When CaRuF6 [#148] is calculated with DFT (r2SCAN), the volume is 15 Å³/atom.
When CoAs2Te2O10 [P-1] is calculated with r2SCAN+U, the total magnetic moment per atom is 0.0 μ_B/atom.